GAM predicts that PdFe$_{2}$B (Cmcm) has a cell volume V of 174.0 Å³ and a number of formula units Z of 4.
r2SCAN+rVV10 predicts that Y8P3Te3Se (R-3m) has a cell volume V (hexagonal axes) of 1197 Å³ and a number of formula units Z of 3.